Calculated properties

Compound  Method  Remark  Lattice vibrational entropy at 300 K [k_B per atom]  Zero-point energy [meV atom⁻¹]
non-crystalline Co50Fe36B14 (at.%)  r²SCAN  a learned potential made the glass  3.18  44.7
Ge5Si15Te45S35 glass (at.%)  r²SCAN+rVV10  a learned potential made the glass; the alloy has partly unmixed  4.62  36.2
C60Si31H9 glass (2.423 g/cc)  r²SCAN+rVV10  a learned potential made the glass  1.088  135
amorphous Hf54Ta46 oxide  r²SCAN+rVV10  a learned potential made the glass  2.42  70.1